Crystal  Symmetry  Functional  Result
tetragonal La<sub>3</sub>Mg  I4/mmm  r²SCAN  ρλ product along the least favorable axis 20.5 ×10⁻¹⁶ Ω m²
orthorhombic MnNi<sub>5</sub>  Amm2  r²SCAN  ρλ product along the least favorable axis 11.9 ×10⁻¹⁶ Ω m²; degree of transport spin polarisation 60 %
orthorhombic Ga<sub>2</sub>RhY<sub>5</sub>  Pbam  r²SCAN  ρλ product along the least favorable axis 36.7 ×10⁻¹⁶ Ω m²
tetragonal LaPd<sub>6</sub>Te<sub>2</sub>  I4mm  r²SCAN  ρλ product along the least favorable axis 36.1 ×10⁻¹⁶ Ω m²